Crystal, Symmetry, Method, Remark, Result
Ru₄GeSi₃, Pm, PBEsol, -, unit-cell volume (8 atoms) 109.0 Å³; volume per atom 13.63 Å³
LiSbZr₂O₆, P4/mmm, MACE-MPA-0 (machine-learned potential), -, cell volume V 143.2 Å³; number of atoms in the cell 10
Zn₃TeS₂, Cc, r²SCAN, -, unit cell volume (24 atoms) 534.7 Å³; volume per atom 22.28 Å³
Li₄TeO₅, P-1, PBE, -, unit-cell volume (Z = 2) 191.0 Å³
AuInSe₂ (gold indium selenide), P3m1, MACE-MPA-0 (machine-learned potential), -, unit cell volume 120.2 Å³; number of formula units Z 1
filled skutterudite SrPt₄Ge₁₂, -, r²SCAN, -, unit cell volume (34 atoms) 654.5 Å³
NaRh₄As₃ (sodium rhodium arsenide), P4/mmm, r²SCAN, -, cell volume (8 atoms) 133.6 Å³
Hf₃Pd₂NiGaAl₂, Amm2, r²SCAN, -, unit cell volume (18 atoms) 298.8 Å³; volume per atom 16.60 Å³
LuSi, Cmcm, MS-B86bl, -, cell volume 159.2 Å³; number of atoms in the cell 8; volume per atom 19.90 Å³
AgGaSSe, Pm, PBEsol, -, volume of the conventional unit cell 150.3 Å³; number of atoms in the cell 8
Fe-Pd compound Fe₇Pd, I4/mmm, LDA, -, conventional cell volume 177.9 Å³; number of atoms in the cell 16
Ni-Al compound NiAl₂, Fm-3m, r²SCAN, -, unit cell volume (12 atoms) 179.6 Å³; volume per atom 14.97 Å³
La₂TeBr₂, R-3m, r2SCAN+rVV10, -, unit cell volume (hexagonal axes) 512.7 Å³; number of formula units Z 3
SnGe (tin germanide), P6₃mc, PET-OMAD-S (machine-learned potential), -, unit cell volume 114.0 Å³; number of formula units Z 2
bismuth phosphate (BiPO₄), P2₁/m, r2SCAN+rVV10, -, unit cell volume (12 atoms) 159.2 Å³
Zr-Sn compound Zr₂Sn, I4/mcm, LDA, -, unit-cell volume 259.2 Å³; number of atoms in the cell 12; volume per atom 21.60 Å³
PbN₃Cl, P2₁/m, PET-OMAD-S (machine-learned potential), -, unit cell volume 167.3 Å³; number of atoms in the cell 10
Pb₂Sc₁₄N₁₀S₃, P-6m2, r²SCAN, -, cell volume V 409.5 Å³; number of atoms in the cell 29
Cu-Ta compound Cu₃Ta₁₃, Amm2, PET-MAD-S 1.6 (machine-learned potential), -, unit cell volume (Z = 2) 541.7 Å³
Y2Au3Si, Cm, r²SCAN, -, unit-cell volume 247.2 Å³; number of atoms in the cell 12; volume per atom 20.60 Å³
Sr₂TaZrO₆ (strontium tantalum zirconium oxide), R-3, PBEsol, -, volume of the conventional unit cell (hexagonal axes) 400.0 Å³; number of atoms in the cell 30; volume per atom 13.33 Å³
CdRhF₆ (cadmium rhodium fluoride), R-3, HISS, -, unit cell volume (hexagonal axes) 357.8 Å³; number of atoms in the cell 24
Ta-Mo compound Ta₇Mo, Cmmm, optPBE-vdW, -, volume of the conventional unit cell (Z = 2) 288.3 Å³
SnSi₃ (tin silicide), R-3m, SevenNet-0 (machine-learned potential), -, "volume of the unit cell (hexagonal axes, 24 atoms) 562.5 Å³; volume per atom 23.44 Å³"
Ca-Ir-Au-In compound Ca₂IrAuIn₄, Pm, HSE06, -, unit-cell volume 185.6 Å³; number of formula units Z 1
silver thiophosphate (Ag₃PS₄), P-43m, r2SCAN-L, -, unit cell volume 176.6 Å³; number of formula units Z 1
V2CrFe9, P4/mmm, PBEsol, doubtful: it relaxed to a cell whose proportions differ from the given one's by over 8%, conventional cell volume (Z = 1) 127.4 Å³
Cs2Pb2Cl3I2Br, Pmmm, LDA, -, unit cell volume (10 atoms) 387.3 Å³; volume per atom 38.73 Å³
Zr2GeO2, P-3m1, r²SCAN, -, unit cell volume 74.40 Å³; number of atoms in the cell 5
BaCa2Au4, Immm, r²SCAN, -, conventional cell volume (14 atoms) 372.7 Å³
Zr₂SbS, R3m, OFR2, -, volume of the conventional unit cell (hexagonal axes) 246.2 Å³; number of formula units Z 3
Hf₂C₃ (hafnium carbide), Cmcm, PBEsol, -, unit-cell volume (Z = 4) 219.1 Å³